Task: estimate the r²SCAN+rVV10 result for Ca5Y3Se8 (R-3m).
Answer: computed band gap 0.00 eV

Task: estimate the rSCAN result for InCuS2 (P3m1).
Answer: computed band gap 0.69 eV
Experimentally, InCuS2 (chalcopyrite, I-42d) has a band gap of 1.53 eV.

Task: estimate the HSE06 result for Rb2NaNpO4 (P2/m).
Answer: computed band gap 3.30 eV

Q: What does BLYP give for ordered W0.25Mo0.75 (P2/m) ([001] axis strained uniaxially by -0.75%)?
A: The computed band gap is 0.00 eV.

Q: What does HSE06 give for Na3YPu2Te6 (C2/m)?
A: The computed band gap is 1.74 eV.

Q: What does M08-HX give for CsKSe (P4/nmm)?
A: The computed band gap is 4.40 eV.

Q: What does r²SCAN give for FeNiAs (Pm)?
A: The computed band gap is 0.00 eV.

Task: estimate the r²SCAN result for NbWFe4 (P-3m1).
Answer: computed band gap 0.00 eV

Task: estimate the HSE06 result for BaHg2(AsO4)2 (P-1).
Answer: computed band gap 2.57 eV

Task: estimate the r²SCAN result for Ta5W2 (C2/m) (ε_biax = -0.5% in the (001) plane).
Answer: computed band gap 0.00 eV

Task: estimate the r²SCAN result for FeCoIr2 (P4/mmm).
Answer: computed band gap 0.00 eV

Task: estimate the r²SCAN result for BaSrRhH5 (Imm2) ([100] axis strained uniaxially by +1.2%).
Answer: computed band gap 0.65 eV

Q: What does HSE06 give for ordered Hf0.5Zr0.5O2 (Cmmm)?
A: The computed band gap is 5.34 eV.

Q: What does HSE06 give for KLiCdS2 (P3m1)?
A: The computed band gap is 2.70 eV.

Q: What does HSE06 give for HfIrSi5 (P4/mmm) (at the lattice parameters of HfIrGa5)?
A: The computed band gap is 0.00 eV.

Q: What does HSE06 give for BiReO4 (Cmcm)?
A: The computed band gap is 0.00 eV.